Calculated properties

Q: What does r2SCAN give for orthorhombic MgCu₂₄Al₇ [#44]?
A: The unit-cell volume (Z = 2) is 777.6 Å³ and the volume per atom is 12.15 Å³.